DFT results

Crystal, Symmetry, Case, Theory, Remark, Result
AuNi2Mn2, "P4/mbm, No. 127", at the lattice parameters of Ti2Ni2Au, r²SCAN, -, net magnetization 1.83 Bohr magnetons per atom
SrMgZn2In2, P-3m1, -, r²SCAN, -, η_Q(Zn) 0.00; magnitude of C_Q(Zn) 14.2 MHz; position of the highest-frequency peak in the zinc NQR spectrum 4.27 MHz; indium electric field gradient (V_zz) 13.2 ×10²¹ V/m²; η_Q(In) 0.00; magnitude of C_Q(In) 246 MHz
IrSr2Ba6, "Immm, No. 71", -, r²SCAN, -, Drude plasma frequency 1.95 eV; r.m.s. Fermi speed 3.30 ×10⁵ m/s; plasma frequency along the direction where it is lowest 1.85 eV; maximum plasma energy ħω_p 2.08 eV
Hf(HPO4)2·H2O, "P21/c, No. 14", -, r2SCAN+rVV10, -, maximum phonon frequency 3725 cm⁻¹; centroid of the phonon DOS 783 cm⁻¹; first-moment Debye temperature 1502 K; widest gap in the phonon density of states 1449 cm⁻¹; zero-point energy 145.6 meV atom⁻¹; heat capacity per unit mass at constant volume and 298 K 0.583 kJ/(kg K)
zinc metagermanate ilmenite, -, -, "PBEsol, with the gap widened to HSE06's", -, high-frequency dielectric constant with the band gap corrected to the HSE06 value 4.0; static permittivity ε_s (HSE06-corrected band gap) 16.4
CoCu3O6, "Cmmm, No. 65", -, r2SCAN+U, "One compound that might be among its lowest competing phases, Cu5Co19O32 (structure by analogy, space group R3m, with 56 atoms in its primitive cell), went uncalculated, so the energy above the hull may be too low", formation energy relative to the convex hull 87 meV atom⁻¹
AuRhTi6, "Pm-3, No. 200", -, r²SCAN, -, reflectivity (450 nm) 46 %; reflectivity (550 nm) 61 %; reflectivity (633 nm) 66 %; reflectivity (650 nm) 67 %
Ti3Y3O8Se2, "P21/m, No. 11", -, r2SCAN+U, -, mean Bader effective charge Q_B of Y 2.17 e; mean Bader effective charge Q_B of Ti 2.23 e; mean Bader effective charge Q_B of O -1.32 e; mean Bader effective charge Q_B of Se -1.34 e
Ti0.84Te0.16O2 glass, -, -, r2SCAN with HSE06's shift, a learned potential made the glass, computed optical band gap E_g from the Tauc plot 3.785 eV; optical constant n at 633 nm 2.367
titanium dioxide (101) [I41/amd]/boron phosphide (110) [F-43m] heterointerface, -, -, r2SCAN+rVV10 with HSE06 band edges, -, valence band offset ΔE_v (positive if lower in the substrate) -2.85 eV; conduction band offset ΔE_c (positive if lower in the substrate) -1.20 eV
NiCsO2, "C2/c, No. 15", -, r2SCAN+U, -, formation energy relative to the convex hull 14 meV atom⁻¹; D_calc 4.21 g cm⁻³
M'-type yttrium orthotantalate, -, Zr at the Y position, r2SCAN with HSE06 band edges, -, unpaired-spin count for q = +1 0.00; unpaired-spin count for q = 0 1; unpaired-spin count for q = -1 0.00